First-principles data

La2 O5 Zn2 (space group #62), Cl-on-O substitution, site 8d at 0.04 0.64 0.92, in the growth that favours it most; r2SCAN with HSE06 band edges; formation energy with Fermi level in mid gap 1.52 eV
Ga1 Lu5 S9 (space group #2), Lu-on-Ga antisite defect, in the growth that favours it most; r2SCAN with HSE06 band edges; formation energy with Fermi level in mid gap 0.95 eV
Ba3W2O9 (space group R-3c), K on Ba's site, in the growth that favours it most; r2SCAN with HSE06 band edges; formation energy with Fermi level in mid gap 0.16 eV
MgZnO2 (space group Pmc21), interstitial Mg, in the growth that favours it most; r2SCAN with HSE06 band edges (remark: further charges may be stable); formation energy with Fermi level in mid gap 1.43 eV
O24 P6 Ti3 W1 (space group #146), C-on-O substitution, site 9b at 0.18 0.72 0.83, in the growth that favours it most; r2SCAN with HSE06 band edges (remark: further charges may be stable); formation energy with Fermi level in mid gap 4.62 eV
scheelite-type YVO4 (space group #88), interstitial vanadium, in the growth that favours it most; r2SCAN with HSE06 band edges; formation energy with Fermi level in mid gap 0.11 eV
Ba1 Ca1 O2 (space group #62), Ce-on-Ca substitution, in the growth that favours it most; r2SCAN with HSE06 band edges (remark: further charges may be stable); formation energy with Fermi level in mid gap -1.54 eV
Ga1 S5 Sc1 Sr2 (space group #36), vacancy on the Ga sublattice, in the growth that favours it most; r2SCAN with HSE06 band edges; formation energy with Fermi level in mid gap 1.43 eV
hexagonal CrSi2, Al-on-Si substitution, in the growth that favours it most; r2SCAN with HSE06 band edges (remark: further charges may be stable); formation energy with Fermi level in mid gap -0.31 eV
As4 Be1 Mg1 Sn2 (space group #82), Sm-on-Mg substitution, in the growth that favours it most; r2SCAN+rVV10 with HSE06 band edges; formation energy with Fermi level in mid gap 2.21 eV
Na1 P1 Zn1 (space group #129), Li-on-Zn substitution, in the growth that favours it most; r2SCAN with HSE06 band edges; formation energy with Fermi level in mid gap -0.62 eV
Ge1 S2 (space group #122), Ho-on-Ge substitution, in the growth that favours it most; r2SCAN with HSE06 band edges (remark: further charges may be stable); formation energy with Fermi level in mid gap 1.75 eV
CaF2 (space group Pnma), O on F's site, site 4c at 0.48 0.25 0.84, in the growth that favours it most; r2SCAN with HSE06 band edges; formation energy with Fermi level in mid gap 0.72 eV
Cd2 Ge1 P4 (space group #62), vacancy on the Ge sublattice, in the growth that favours it most; r2SCAN with HSE06 band edges (remark: further charges may be stable); formation energy with Fermi level in mid gap 1.59 eV
Cd1 Hg1 S2 (space group #33), interstitial Cd, in the growth that favours it most; r2SCAN+rVV10 with HSE06 band edges (remark: further charges may be stable); formation energy with Fermi level in mid gap 0.88 eV
C1 N2 O1 Sn2 (space group #56), N-on-O antisite defect, in equilibrium with the phases into which the crystal would decompose; r2SCAN with HSE06 band edges (remark: further charges may be stable); formation energy with Fermi level in mid gap 0.46 eV